First-principles data

Within rev-vdW-DF2, lithium iodide (P-3m1) is found to have a unit cell volume of 130.7 Å³, a number of formula units Z of 2 and a volume per atom of 32.69 Å³.
LaSc2In (P4/mmm) was studied in HSE06, where its unit cell volume equals 108.0 Å³ and its number of formula units Z equals 1.
Cd3HgS2Te2 (R3m) was studied in PET-OMAD-S (machine-learned potential), where its unit cell volume (hexagonal axes, 24 atoms) equals 704.5 Å³.
Within PBEsol, MgHf2C (R-3m) is found to have a unit cell volume (hexagonal axes) of 211.9 Å³ and a number of atoms in the cell of 12.